Calculated properties

With r2SCAN+rVV10, we obtain for Pb2Te3 in C2/c an elastic constant (C44) of 17.4 GPa, an elastic constant (C55) of 13.7 GPa, an elastic constant (C66) of 25.3 GPa, an elastic constant (C15) of -7.2 GPa, an elastic constant (C25) of -2.9 GPa and an elastic constant (C35) of -0.6 GPa.
With DFT (r2SCAN), we obtain for Ta6IrGa3 in Amm2 a net magnetic moment of 0.00 μB/atom.
With r2SCAN shifted to the HSE06 gap + spin-orbit coupling, we obtain for La3BiSe6 in Cmc2_1 a theoretical onset above band gap of 0.01 eV, an onset of direct absorption at 10 per μm of 1.92 eV, a direct absorption at 589 nm of 14 per μm and an efficiency of an ideal solar cell 0.5 μm thick by direct absorption of 27.6 %.
Calculations on electrons in Ag2MgGeS4 in I-4 with HSE06 + spin-orbit coupling yield a Seebeck coefficient at 300 K (doping 1e+18 per cm³) of -307 μV/K, a Seebeck coefficient at 300 K (doping 1e+19 per cm³) of -131 μV/K and a Seebeck coefficient at 300 K (doping 1e+20 per cm³) of -35 μV/K.
Calculations on Mg30MnAlO32 in P4/mmm with r2SCAN+U yield a theoretical band gap of 0.00 eV.
With r2SCAN+rVV10, we obtain for C14H24N6Rb2 in P-1 an energy above hull of 134 meV/atom, a cohesive energy of 4.37 eV/atom and a density of 1.83 g/cm³.
Calculations on CsSrBr2Cl in P4/mmm with hybrid DFT (HSE06) yield a theoretical least direct gap of 5.86 eV and a theoretical band gap with spin-orbit coupling of 5.54 eV.
With DFT (r2SCAN), we obtain for YPt2Au in P4/mmm a states at the Fermi level of 0.20 per eV per atom.
Calculations on TiAg2Al in Fm-3m with PET-OMAD-S (machine-learned potential) yield a lowest optical phonon at the zone centre (negative if imaginary) of 111.3 cm⁻¹.
Calculations on CuInZrSeS2 in Cmcm with DFT (r2SCAN) (remark: elastically unstable) yield an elastic constant (C11) of 110 GPa, an elastic constant (C12) of 19.0 GPa, an elastic constant (C13) of 14.3 GPa, an elastic constant (C22) of 44.5 GPa, an elastic constant (C23) of 15.7 GPa and an elastic constant (C33) of 123 GPa.
With DFT (PBEsol), we obtain for Ti3Cu4Ga2 in P-62m an elastic constant C33 of 157.3 GPa, an elastic constant C44 of 94.31 GPa, a Poisson's ratio (Hill average) of 0.336, a longitudinal speed of sound in a polycrystal of 5.511 km/s, a transverse speed of sound in a polycrystal of 2.740 km/s and an elastic Debye temperature of 381.0 K.
Calculations on P incorporated on the C sublattice (PC) in Zr3AlC2 MAX phase in P6_3/mmc (1 out of 12) with DFT (r2SCAN) yield a substitution energy of 0.15 eV.
With hybrid DFT (HSE06), we obtain for Pt incorporated on the Si site (PtSi) in amorphous La0.1818Si0.1818O0.6364 (remark: this method missed its lab check; a learned potential made the glass; often inside a band) a standard deviation over sites of the vertical level above valence band (charge 0 to +1) of 0.19 eV and a standard deviation over sites of the vertical level above valence band (charge -2 to -3) of 0.36 eV.
With rev-vdW-DF2, we obtain for a neutral S monovacancy (VS) (3-fold site) in ZrSnS2Se2 in Cc (24-atom supercell, elemental reference states) (remark: doubtful: it includes the strain energy of another functional's geometry) a formation energy of 1.47 eV.
Calculations on cubic MgAl2O4(100) on top of orthorhombic CaNb2O4(100), coincidence cell 2 with r2SCAN+rVV10 yield a shortest distance across of 2.01 Å.
Calculations on KAgGeS3 in Pc with revTPSS yield a density of 3.47 g/cm³.
With DFT (r2SCAN), we obtain for the (001) surface of TiPtSi in Pnma (ending in Ti over Si) a surface energy of 2.45 J/m2.
Calculations on InAl7N8 in P3m1 with DFT (PBEsol) yield a lowest optical phonon at the zone centre (negative if imaginary) of 64.33 cm⁻¹, a mean lattice thermal conductivity at 300 K of 103.0 W/(m K), a lattice thermal conductivity across the c axis at 300 K of 140.6 W/(m K), a lattice thermal conductivity along the c axis at 300 K of 27.73 W/(m K) and a mean lattice thermal conductivity at 300 K with a single isotope of each element of 103.3 W/(m K).
Calculations on Ca2Ir2In3Ge in Cm with DFT (r2SCAN) yield a resistivity times mean free path along worst axis of 30.7 ×10⁻¹⁶ Ω m².
Calculations on Mg incorporated on the In sublattice (MgIn) in CuInSeS in Cc with hybrid DFT (HSE06) yield a transition level above valence band (0/-1) of 0.05 eV and a transition level below conduction band (0/-1) of 0.95 eV.
Calculations on La2Pd2O7 in Fd-3m with DFT (r2SCAN) yield a bulk modulus of 178 GPa.
Calculations on perovskite PrMnO3 with r2SCAN+U yield an electrons per atom (filled shells, Pr 5d) of 1.2, a band centre from the Fermi level (filled shells, Pr 5d) of -4.25 eV, an electrons per atom (filled shells, Mn 3d) of 4.9, a band centre from the Fermi level (filled shells, Mn 3d) of -4.29 eV, an electrons per atom (filled shells, O 2p) of 5.0 and a band centre from the Fermi level (filled shells, O 2p) of -3.79 eV.
With hybrid DFT (HSE06), we obtain for chalcopyrite magnesium germanium diarsenide (4.5 GPa) a lowest optical phonon at the zone centre (negative if imaginary) of 64.63 cm⁻¹.
Calculations on Kurrol's salt (NaPO3) in P21/c with DFT (r2SCAN) yield a mean Bader charge (Na) of 0.90 e, a mean Bader charge (P) of 3.86 e and a mean Bader charge (O) of -1.59 e.